Simulation summary

compound, symmetry, method, result
cesium dihydrogen phosphate (CsH₂PO₄), "P2₁/c, No. 14", r2SCAN, O 2p PDOS per atom integrated over occupied states 5.1; occupied O 2p band center relative to the valence band maximum -2.69 eV
Ca₂PdGa₆, "C2/m, No. 12", r2SCAN, Pd 4d PDOS per atom integrated over occupied states 9.3; occupied Pd 4d band centre relative to EF -3.66 eV; Ga 4s PDOS per atom integrated over occupied states 1.2; occupied Ga 4s band centre relative to EF -6.21 eV; Ga 4p PDOS per atom integrated over occupied states 2.3; occupied Ga 4p band centre relative to EF -3.33 eV
Sc₄Ag₂GaAl, "R3̄m, No. 166", r2SCAN, Sc 3d PDOS per atom integrated over occupied states 1.8; occupied Sc 3d band centre relative to EF -1.79 eV; Ag 4d PDOS per atom integrated over occupied states 9.7; occupied Ag 4d band centre relative to EF -5.39 eV; Ga 4s PDOS per atom integrated over occupied states 1.3; occupied Ga 4s band centre relative to EF -6.48 eV
dysprosium(III) selenide (Dy₂Se₃), "Pnma, No. 62", r2SCAN, Dy 5d PDOS per atom integrated over occupied states 1.9; Se 4p PDOS per atom integrated over occupied states 4.7; occupied Se 4p band center relative to the valence band maximum -2.44 eV
RhPd₆Ag, "C2/m, No. 12", r2SCAN, Rh 4d PDOS per atom integrated over occupied states 8.1; occupied Rh 4d band centre relative to EF -2.53 eV; Pd 4d PDOS per atom integrated over occupied states 9.3; occupied Pd 4d band centre relative to EF -2.56 eV; Ag 4d PDOS per atom integrated over occupied states 9.8; occupied Ag 4d band centre relative to EF -4.30 eV
La8Ru2Zn, C2/m, r2SCAN, Zn 3d PDOS per atom integrated over occupied states 9.9; occupied Zn 3d band centre relative to EF -7.46 eV
Ho2CuB4O10, P21/c, r2SCAN+U, O 2p PDOS per atom integrated over occupied states 4.9; occupied O 2p band center relative to the valence band maximum -3.43 eV
L21 Ru₂MnGa, -, r2SCAN, Ru 4d PDOS per atom integrated over occupied states 7.4; occupied Ru 4d band centre relative to EF -2.49 eV; Mn 3d PDOS per atom integrated over occupied states 5.5; occupied Mn 3d band centre relative to EF -2.70 eV; Ga 4s PDOS per atom integrated over occupied states 1.1; occupied Ga 4s band centre relative to EF -7.24 eV
Ti2Rh5Sn, Pbam, r2SCAN, Ti 3d PDOS per atom integrated over occupied states 2.7; occupied Ti 3d band centre relative to EF -2.67 eV; Rh 4d PDOS per atom integrated over occupied states 8.3; occupied Rh 4d band centre relative to EF -2.85 eV; Sn 5s PDOS per atom integrated over occupied states 1.3; occupied Sn 5s band centre relative to EF -8.75 eV
LaPd4Ag2, I4/mmm, r2SCAN, Ag 4d PDOS per atom integrated over occupied states 9.8; occupied Ag 4d band centre relative to EF -4.60 eV
Au₆GaBi, "P4/mmm, No. 123", r2SCAN, Au 5d PDOS per atom integrated over occupied states 9.7; occupied Au 5d band centre relative to EF -4.62 eV; Ga 4s PDOS per atom integrated over occupied states 1.4; occupied Ga 4s band centre relative to EF -6.91 eV; Ga 4p PDOS per atom integrated over occupied states 2.3; occupied Ga 4p band centre relative to EF -4.42 eV
Ca₃Rh₃Zn, "Cmcm, No. 63", r2SCAN, Rh 4d PDOS per atom integrated over occupied states 8.8; occupied Rh 4d band centre relative to EF -1.89 eV; Zn 3d PDOS per atom integrated over occupied states 10; occupied Zn 3d band centre relative to EF -6.92 eV
Sr₂Pt₄CuAs₃, "P4̄m2, No. 115", r2SCAN, As 4p PDOS per atom integrated over occupied states 3.8; occupied As 4p band centre relative to EF -4.41 eV
Ba₂Sr₂Y₂Cu₆O₁₃, "Fmm2, No. 42", r2SCAN+U, Ba 5p PDOS per atom integrated over occupied states 5.9; occupied Ba 5p band center relative to the valence band maximum -11.34 eV; Y 4d PDOS per atom integrated over occupied states 1.2; occupied Y 4d band center relative to the valence band maximum -3.40 eV; Cu 3d PDOS per atom integrated over occupied states 9.2; occupied Cu 3d band center relative to the valence band maximum -3.77 eV
Rb₂AgMnS₄, "Fddd, No. 70", r2SCAN+rVV10, S 3p PDOS per atom integrated over occupied states 4.8; occupied S 3p band center relative to the valence band maximum -2.63 eV
Cs2KTl3Br6, C2/m, r2SCAN+rVV10, Cs 5p PDOS per atom integrated over occupied states 6.0; occupied Cs 5p band center relative to the valence band maximum -6.99 eV; K 3p PDOS per atom integrated over occupied states 6.0; occupied K 3p band center relative to the valence band maximum -12.35 eV; Tl 6s PDOS per atom integrated over occupied states 1.9; occupied Tl 6s band center relative to the valence band maximum -3.50 eV
FrK₂Au₃Sb₂, "R3̄m, No. 166", r2SCAN+rVV10, K 3p PDOS per atom integrated over occupied states 6.0; occupied K 3p band center relative to the valence band maximum -14.64 eV; Au 5d PDOS per atom integrated over occupied states 9.8; occupied Au 5d band center relative to the valence band maximum -3.61 eV; Sb 5s PDOS per atom integrated over occupied states 1.7; occupied Sb 5s band center relative to the valence band maximum -8.66 eV
C₆H₆N₄, "P2₁/c, No. 14", r2SCAN+rVV10, C 2p PDOS per atom integrated over occupied states 2.7; occupied C 2p band center relative to the valence band maximum -5.61 eV; H 1s PDOS per atom integrated over occupied states 0.6; occupied H 1s band center relative to the valence band maximum -7.73 eV; N 2p PDOS per atom integrated over occupied states 3.6; occupied N 2p band center relative to the valence band maximum -5.24 eV
La₆Mg₂₃Bi, "Fm3̄m, No. 225", r2SCAN, La 5d PDOS per atom integrated over occupied states 2.9; occupied La 5d band centre relative to EF -1.29 eV; La 4f PDOS per atom integrated over occupied states 0.1; occupied La 4f band centre relative to EF -0.93 eV; Bi 6s PDOS per atom integrated over occupied states 1.6; occupied Bi 6s band centre relative to EF -10.65 eV
CaMnMo₂O₈, "I4̄m2, No. 119", r2SCAN+U, Mn 3d PDOS per atom integrated over occupied states 5.1; occupied Mn 3d band center relative to the valence band maximum -1.77 eV; Mo 4d PDOS per atom integrated over occupied states 3.4; occupied Mo 4d band center relative to the valence band maximum -4.05 eV; O 2p PDOS per atom integrated over occupied states 4.9; occupied O 2p band center relative to the valence band maximum -2.35 eV
NbPd₆Te, "P4/mmm, No. 123", r2SCAN, Te 5p PDOS per atom integrated over occupied states 4.1; occupied Te 5p band centre relative to EF -4.45 eV
Sr2Pt2Au, C2/c, r2SCAN, Pt 5d PDOS per atom integrated over occupied states 9.4; occupied Pt 5d band centre relative to EF -2.74 eV; Au 5d PDOS per atom integrated over occupied states 9.8; occupied Au 5d band centre relative to EF -4.51 eV
YCu₃Rh₄O₁₂, "Im3̄, No. 204", r2SCAN+U, Y 4d PDOS per atom integrated over occupied states 1.1; occupied Y 4d band centre relative to EF -4.16 eV; Cu 3d PDOS per atom integrated over occupied states 9.2; occupied Cu 3d band centre relative to EF -3.83 eV; Rh 4d PDOS per atom integrated over occupied states 7.0; occupied Rh 4d band centre relative to EF -3.38 eV
titanium monoselenide (TiSe), "P6̄m2, No. 187", r2SCAN, Ti 3d PDOS per atom integrated over occupied states 3.0; occupied Ti 3d band centre relative to EF -2.29 eV; Se 4p PDOS per atom integrated over occupied states 4.5; occupied Se 4p band centre relative to EF -4.96 eV